Simulation summary

formula, space group, functional, remark, result
Ti₃SiS₈, No. 166, PET-OMAD-S (machine-learned potential), -, "unit cell volume (hexagonal axes, 36 atoms) 662.3 Å³"
MoSi2-type Hf2Cu, I4/mmm, PBE, -, volume of the conventional unit cell (Z = 2) 112.8 Å³
CuTaRuCo₅, No. 25, PBEsol, -, unit-cell volume (Z = 1) 93.53 Å³
Ga₂AlN₃, No. 156, LDA, -, volume of the unit cell 133.3 Å³; number of formula units Z 2
anti-ThCr2Si2-type La₂BiO₂, -, PET-OMat-S (machine-learned potential), -, unit cell volume (Z = 2) 238.6 Å³
Ba₈PtAgAu₂, No. 10, r2SCAN, -, volume of the conventional unit cell (Z = 1) 581.6 Å³
TlNa₂AgO₂, No. 107, PBE+D3, -, unit cell volume 214.3 Å³; number of formula units Z 2
MgCdZnTe₃, No. 186, PBEsol, -, volume of the unit cell 379.6 Å³; number of formula units Z 2
LiNbO3-type lithium tantalate, -, PBEsol, -, volume of the unit cell (hexagonal axes) 315.1 Å³; number of formula units Z 6
ordered Cd₀.₅Zn₀.₅Ga₂O₄, No. 216, GFN1-xTB (tight binding), -, volume of the conventional unit cell (56 atoms) 665.5 Å³; volume per atom 11.88 Å³
V₂Pd₃Zn, No. 123, r2SCAN, -, unit cell volume 83.70 Å³; number of atoms in the cell 6; volume per atom 13.95 Å³
copper germanide, No. 194, PET-OMat-S (machine-learned potential), -, cell volume V (8 atoms) 102.0 Å³; volume per atom 12.75 Å³
V₂NbGe₂, No. 127, HSE06, -, volume of the conventional unit cell 146.7 Å³; number of formula units Z 2; volume per atom 14.67 Å³
HNiOCl, P63mc, r2SCAN, -, conventional cell volume (Z = 2) 98.66 Å³
ilmenite-type MnNiO₃, -, PBE, not the ground state, "unit-cell volume (hexagonal axes, 30 atoms) 291.0 Å³"
BaGa₂Br₅Cl, No. 19, r²SCAN+rVV10, -, volume of the unit cell (36 atoms) 1095 Å³; volume per atom 30.41 Å³